trigonal Ir2RuY3 (P-3m1, #164)
functional: r2SCAN
B_0: 134 GPa

tetragonal MnCo2Fe9 (P4/mmm, #123)
functional: SevenNet-0 (machine-learned potential)
B_0: 240 GPa

monoclinic Ta2AlTe4 (P21/c, #14)
functional: r2SCAN+rVV10
B_0: 41 GPa

trigonal HfBaAs2O8 (P-3m1, #164)
functional: MACE-MPA-0+D3(BJ) (machine-learned potential)
B_0: 65 GPa

tetragonal PdRhTi4 (P4/mmm, #123)
functional: PET-MAD-S 1.6 (machine-learned potential)
B_0: 137 GPa

rhombohedral Mn3CrP6O24 (R3, #146)
functional: r2SCAN+U
B_0: 75 GPa

β-barium hexafluorozirconate
functional: r2SCAN
B_0: 64 GPa

Ti5Si4 (P41212)
functional: r2SCAN
B_0: 151 GPa

orthorhombic Al3Rh2NiZrHf2 (Amm2, #38)
functional: r2SCAN
B_0: 162 GPa

orthorhombic NiNa2Se2 (Cmc21, #36)
functional: r2SCAN
B_0: 39 GPa

rhombohedral SnAs3 (R-3m, #166)
functional: r2SCAN
B_0: 43 GPa

rhombohedral Au7Ta6C4 (R3m, #160)
functional: r2SCAN
B_0: 208 GPa